Computed values

Ga2Te5 (space group Pnnm) by derived from AMSET without the carriers' screening of phonons (r²SCAN's bands fitted to HSE06's, with spin-orbit coupling), and from the phonons' Boltzmann equation (r²SCAN+rVV10) → p-type zT_max at 600 K with κ_lat extrapolated from 300 K 0.3
β-NaFeO2-type LiGaSe2 by derived from AMSET without the carriers' screening of phonons (r²SCAN's bands fitted to HSE06's, with spin-orbit coupling), and from the phonons' Boltzmann equation (r²SCAN+rVV10) → p-type zT_max at 600 K with κ_lat extrapolated from 300 K 0.076